Simulation summary

According to hybrid DFT (HSE06), Au5Pd6Sb in Immm has a computed E_gap of 0.00 eV.

At the r2SCAN shifted to the HSE06 gap level, IrO6Y2 in P21/c shows a computed optical absorption onset relative to Eg of 0.13 eV, a threshold energy for direct absorption of 10 per micrometer of 2.16 eV, an α at 589 nm (direct transitions only) of 4.9 per μm and a photovoltaic efficiency limit of a 0.5 μm film from direct optical transitions of 22.5 %.

At the r2SCAN+rVV10 level, AgGeInTe4 in I-4 (600 K) shows a lattice contribution to the thermal conductivity parallel to a of 1.1 W/m-K, a κ_lat (b axis) of 1.1 W/m-K and a lattice thermal conductivity along [001] of 0.93 W/m-K.

According to HSE06 fit to orders, Mn3O5Y in P63/mmc (transition: Néel) has a HSE06 Weiss constant from a fit to ordered spin states of -384 K.

According to DFT (r2SCAN), B4Be3Li6O12 in P-1 has a B0 of 102 GPa.

According to DFT (r2SCAN), CaIrY in C2/m has a mean Bader atomic volume of calcium of 16.0 Å^3, a mean Bader atomic volume of yttrium of 24.5 Å^3 and a mean Bader atomic volume of iridium of 39.4 Å^3.

According to DFT (r2SCAN), Co2NiTi in P4/mmm (in the TiRhCo2 lattice) (remark: doubtful) has a polycrystalline P-wave velocity of 5.831 km/s, a S-wave velocity of the polycrystalline material of 3.317 km/s and an elastic-constant Debye temperature TD of 477.8 K.

According to r2SCAN+rVV10 shifted to the HSE06 gap, Ag2Br5Sb in Cm has a refractive index for 589 nm light polarised at an angle of 11° to the a-axis of 2.12, a refractive index at 589 nm for light polarized along b of 2.20 and a refractive index n for 589 nm light polarised at 40° to the c axis of 2.27.

At the DFT (r2SCAN) level, CuGe3Ni12 in P4/mmm shows a Vzz at the Cu nucleus of -0.18 ×10²¹ V/m², a Cu quadrupolar asymmetry parameter ηQ of 0.00, an absolute value of eQV_zz/h at the copper nucleus of 0.933 MHz and a Cu NQR frequency ν_NQR (highest line) of 0.466 MHz.

At the DFT (r2SCAN) level, BaBiO6SrY in F-43m shows an E above hull of 52 meV atom⁻¹, an energy of cohesion of 5.35 eV per atom, a crystallographic density Dx of 6.58 g/cm³ and a formation energy with SOC of -2.573 eV per atom.

According to DFT-PBEsol, BaScSiF in P4/nmm (-0.75% biaxial strain in the (100) plane) has a minimum optical phonon frequency ω_min at the Γ point (imaginary modes negative) of 65.99 cm^-1.

At the HSE06+SOC level, electrons as charge carriers in Na2O3Pt in Fddd shows a 600 K Seebeck coefficient when doped to 1e+18 carriers per cubic centimeter of -714 uV/K, a 600 K Seebeck coefficient when doped to 1e+19 carriers per cubic centimeter of -516 uV/K, a 600 K Seebeck coefficient when doped to 1e+20 carriers per cubic centimeter of -320 uV/K and a 600 K Seebeck coefficient when doped to 1e+21 carriers per cubic centimeter of -136 uV/K.